First-principles data

We ran HSE06 on C7H11NO4 in P21 and found that its calculated direct band gap is 6.31 eV and its calculated energy gap including spin-orbit interaction is 6.31 eV.
We ran HSE06 on YO2H2F in P21/m and found that its calculated direct band gap is 6.50 eV and its calculated energy gap including spin-orbit interaction is 6.50 eV.
When potassium lanthanum tungstate (KLaW2O8) in I-4 is calculated with HSE06, the calculated direct band gap is 5.72 eV.
When In2F3 in C2/m is calculated with HSE06, the calculated direct band gap is 2.68 eV and the calculated energy gap including spin-orbit interaction is 1.72 eV.
We ran HSEsol on SnLi4Te4 in Aea2 and found that its calculated direct band gap is 1.89 eV, its density ρ is 4.14 g/cc and its energy relative to the most stable decomposition products is 26 meV/atom.
When NiMgO2 in R-3m is calculated with HSE06, the calculated direct band gap is 5.22 eV.
We ran r²SCAN+U on FeMnLi4O6 in C2 and found that its calculated direct band gap is 0.78 eV.
When Sr2GeS4 in P21/m is calculated with HSE06, the calculated direct band gap is 3.50 eV.